Simulation summary

We ran PBEsol on CaFeRhP2 [I-4m2] and found that its volume of the conventional unit cell (Z = 2) is 146.0 Å³.

We ran PBEsol on tetragonal lanthanum rhodium lead silicide La$_{4}$Rh$_{4}$PbSi$_{3}$ [I4mm] and found that its volume of the conventional unit cell is 518.9 Å³ and its number of atoms in the cell is 24.

We ran r2SCAN+rVV10 on trigonal potassium barium gallium carbide KBaGaC$_{6}$ [P-3m1] and found that its volume of the conventional unit cell is 312.7 Å³, its number of formula units Z is 2 and its volume per atom is 17.37 Å³.

We ran SevenNet-0 (machine-learned potential) on HfNbIr2O8 [C2/m] and found that its volume of the conventional unit cell is 284.3 Å³ and its number of atoms in the cell is 24.

When rhombohedral nickel tin sulfide NiSnS$_{3}$ [R3m] is calculated with rev-vdW-DF2, the volume of the conventional unit cell (hexagonal axes) is 277.2 Å³ and the number of atoms in the cell is 15.

When GeSnSeTe [P4/mmm] is calculated with PET-MAD-S 1.6 (machine-learned potential), the volume of the conventional unit cell is 109.2 Å³ and the number of formula units Z is 1.

When monoclinic terbium osmium chloride Tb$_{4}$OsCl$_{4}$ [C2/c] is calculated with r2SCAN+rVV10, the volume of the conventional unit cell (Z = 4) is 937.4 Å³.

We ran PBE on tetragonal MgC$_{2}$N$_{4}$H$_{2}$ [P-4] and found that its volume of the conventional unit cell is 317.7 Å³, its number of formula units Z is 2 and its volume per atom is 17.65 Å³.